Computed values

Ca$_6$TaO$_8$ (space group Fm$\bar{3}$m) was studied in r²SCAN, where its interband ε2 (3 eV) equals 0.24 and its interband ε2 (5 eV) equals 0.14. NiTe (space group R3m) was studied in r²SCAN, where its interband ε2 (3 eV) equals 9.4 and its interband ε2 (5 eV) equals 7.5. ScRh3 (space group P63/mmc) was studied in r²SCAN, where its interband ε2 (3 eV) equals 18 and its interband ε2 (5 eV) equals 9.3. In (space group R$\bar{3}$m) was studied in r²SCAN, where its interband ε2 (0.5 eV) equals 145, its interband ε2 (0.75 eV) equals 93, its interband ε2 (1 eV) equals 59, its interband ε2 (1.25 eV) equals 44, its interband ε2 (1.5 eV) equals 27 and its interband ε2 (2 eV) equals 10. Within r²SCAN, TaGe$_2$ (space group I4/mmm) is found to have an interband ε2 (3 eV) of 24 and an interband ε2 (5 eV) of 13. ScGe (space group Immm) was studied in r²SCAN, where its interband ε2 (0.5 eV) equals 67, its interband ε2 (0.75 eV) equals 38, its interband ε2 (1 eV) equals 25, its interband ε2 (1.25 eV) equals 23, its interband ε2 (1.5 eV) equals 21 and its interband ε2 (2 eV) equals 20. Within r²SCAN, HfCr$_3$Ge$_2$ (space group P6$_3$/mmc) is found to have an interband ε2 (0.5 eV) of 30, an interband ε2 (0.75 eV) of 28, an interband ε2 (1 eV) of 33, an interband ε2 (1.25 eV) of 33, an interband ε2 (1.5 eV) of 25 and an interband ε2 (2 eV) of 27. Within r²SCAN, YMnCoB2 (space group I-4m2) is found to have an interband ε2 (0.5 eV) of 12, an interband ε2 (0.75 eV) of 13, an interband ε2 (1 eV) of 26, an interband ε2 (1.25 eV) of 28, an interband ε2 (1.5 eV) of 23 and an interband ε2 (2 eV) of 16. LaCuZn4 (space group P-6m2) was studied in r²SCAN, where its interband ε2 (3 eV) equals 9.5 and its interband ε2 (5 eV) equals 8.0. AgZn2Ga3 (space group Fddd) was studied in r²SCAN, where its interband ε2 (0.5 eV) equals 99, its interband ε2 (0.75 eV) equals 55, its interband ε2 (1 eV) equals 34, its interband ε2 (1.25 eV) equals 30, its interband ε2 (1.5 eV) equals 39 and its interband ε2 (2 eV) equals 31. Within r²SCAN, MgIn$_2$Al (space group I$\bar{4}$m2) is found to have an interband ε2 (0.5 eV) of 111, an interband ε2 (0.75 eV) of 77, an interband ε2 (1 eV) of 85, an interband ε2 (1.25 eV) of 60, an interband ε2 (1.5 eV) of 51 and an interband ε2 (2 eV) of 17. SrHfZrIr2 (space group I-4m2) was studied in r²SCAN, where its interband ε2 (3 eV) equals 10 and its interband ε2 (5 eV) equals 11. Within r²SCAN, BaRh$_2$Zn (space group R3m) is found to have an interband ε2 (3 eV) of 14 and an interband ε2 (5 eV) of 3.3. Within r²SCAN, La2Ni3CuSn4 (space group P-4m2) is found to have an interband ε2 (3 eV) of 10 and an interband ε2 (5 eV) of 7.8. Within r²SCAN, ZrRh$_5$In$_2$ (space group I4/mmm) is found to have an interband ε2 (0.5 eV) of 66, an interband ε2 (0.75 eV) of 61, an interband ε2 (1 eV) of 62, an interband ε2 (1.25 eV) of 45, an interband ε2 (1.5 eV) of 40 and an interband ε2 (2 eV) of 31. TiMo$_4$ (space group R$\bar{3}$m) was studied in r²SCAN, where its interband ε2 (0.5 eV) equals 93, its interband ε2 (0.75 eV) equals 58, its interband ε2 (1 eV) equals 54, its interband ε2 (1.25 eV) equals 52, its interband ε2 (1.5 eV) equals 40 and its interband ε2 (2 eV) equals 30. Sr2Pd2Ag (space group Immm) was studied in r²SCAN, where its interband ε2 (3 eV) equals 7.0 and its interband ε2 (5 eV) equals 4.5. Within r²SCAN, LaNbRu2 (space group P4/mmm) is found to have an interband ε2 (3 eV) of 25 and an interband ε2 (5 eV) of 12. Within r²SCAN, ScTiSnC (space group P-3m1) is found to have an interband ε2 (0.5 eV) of 35, an interband ε2 (0.75 eV) of 29, an interband ε2 (1 eV) of 21, an interband ε2 (1.25 eV) of 21, an interband ε2 (1.5 eV) of 23 and an interband ε2 (2 eV) of 18. Within r²SCAN, BaSrMgNbO$_6$ (space group F$\bar{4}$3m) is found to have an interband ε2 (3 eV) of 0.13 and an interband ε2 (5 eV) of 5.1. Within r²SCAN, Sc4Pt3Al16 (space group P4/mmm) is found to have an interband ε2 (3 eV) of 18 and an interband ε2 (5 eV) of 8.9. Within r²SCAN, NbPdGa (space group P63/mmc) is found to have an interband ε2 (3 eV) of 12 and an interband ε2 (5 eV) of 11. TiFe$_4$Ga (space group F$\bar{4}$3m) was studied in r²SCAN, where its interband ε2 (3 eV) equals 17 and its interband ε2 (5 eV) equals 9.3. NiPdNbTe$_3$ (space group P2$_1$/m) was studied in r²SCAN+rVV10, where its interband ε2 (0.5 eV) equals 23, its interband ε2 (0.75 eV) equals 14, its interband ε2 (1 eV) equals 15, its interband ε2 (1.25 eV) equals 13, its interband ε2 (1.5 eV) equals 12 and its interband ε2 (2 eV) equals 14. MoMn$_2$B$_4$ (space group Immm) was studied in r²SCAN, where its interband ε2 (3 eV) equals 15 and its interband ε2 (5 eV) equals 9.7. Within r²SCAN, CePtSn (space group Pnma) is found to have an interband ε2 (3 eV) of 11 and an interband ε2 (5 eV) of 10. Within r²SCAN+U, SrLaTi$_2$O$_6$ (space group I$\bar{4}$2m) is found to have an interband ε2 (0.5 eV) of 1.2, an interband ε2 (0.75 eV) of 0.67, an interband ε2 (1 eV) of 0.62, an interband ε2 (1.25 eV) of 0.46, an interband ε2 (1.5 eV) of 0.37 and an interband ε2 (2 eV) of 0.55. Within r²SCAN, Ca$_3$Ag$_2$Au$_2$ (space group Cmmm) is found to have an interband ε2 (3 eV) of 4.1 and an interband ε2 (5 eV) of 4.6. Within r²SCAN, Pt$_5$GaP (space group P4/mmm) is found to have an interband ε2 (0.5 eV) of 11, an interband ε2 (0.75 eV) of 17, an interband ε2 (1 eV) of 20, an interband ε2 (1.25 eV) of 36, an interband ε2 (1.5 eV) of 48 and an interband ε2 (2 eV) of 34. Within r²SCAN, La$_3$PdIn$_5$ (space group P$\bar{6}$2m) is found to have an interband ε2 (0.5 eV) of 27, an interband ε2 (0.75 eV) of 27, an interband ε2 (1 eV) of 35, an interband ε2 (1.25 eV) of 35, an interband ε2 (1.5 eV) of 27 and an interband ε2 (2 eV) of 25. TaV$_2$Pt (space group P4$_2$/mmc) was studied in r²SCAN, where its interband ε2 (3 eV) equals 18 and its interband ε2 (5 eV) equals 10. V$_5$Cr (space group Cmmm) was studied in r²SCAN, where its interband ε2 (3 eV) equals 23 and its interband ε2 (5 eV) equals 8.0.